First-principles data

## C4H10CaN2O5 (P-1, #2)
r2SCAN+rVV10 results
me* (14° from [1−1−1]): 2.2 m0
me* (19° from [101]): 3.7 m0
me* (5° from [11−1]): 44 m0

## MgCdTe2 (I-42d)
r2SCAN+rVV10 results
me* (∥ ab): 0.17 m0
electron effective mass along the c axis: 0.17 m0

## CsGeON (Pca21)
r²SCAN results
electron effective mass along the c axis: 0.27 m0
me* along a: 0.33 m0
electron effective mass along [010]: 0.52 m0

## Gd3NbO7 (Cmcm)
r²SCAN results
electron effective mass along the c axis: 0.76 m0
me* along a: 6.2 m0
electron effective mass along [010]: 12 m0

## C6H10MnN8O (P-1, #2)
r2SCAN+rVV10 results
me* (12° from [11−1]): 2.1 m0
me* (3° from [1−1−1]): 4.2 m0

## kieserite-type MgSeO4·H2O (C2/c, #15)
r²SCAN results
effective electron mass at 2° to the ab-plane normal: 0.61 m0
electron effective mass perpendicular to that direction: 0.54 m0